When Cu$_{3}$Sn in P6$_{3}$/mmc, hexagonal (+2% biaxial strain in the (0001) plane) is calculated with PBEsol, the density of states within about 0.2 eV of the Fermi level is 0.284 states/eV per atom and the mean in-plane stress, positive in tension is 3.177 GPa.

We ran r2SCAN on YCuIn in Pmma, orthorhombic and found that its nearest neighbours (Cu–Cu) is 2.50 Å, its nearest neighbours (Cu–In) is 2.70 Å and its nearest neighbours (Y–Cu) is 2.94 Å.

We ran HSE06 on Hg2TeO4 in C2/c and found that its calculated least direct gap is 2.73 eV, its calculated band gap with spin-orbit coupling is 2.65 eV and its calculated least direct gap with spin-orbit coupling is 2.76 eV.

When Ag$_{3}$Au$_{2}$Ge in Imma, orthorhombic is calculated with r2SCAN, the mean Bader basin volume (Ag) is 17.4 Å³, the mean Bader basin volume (Au) is 19.9 Å³ and the mean Bader basin volume (Ge) is 15.5 Å³.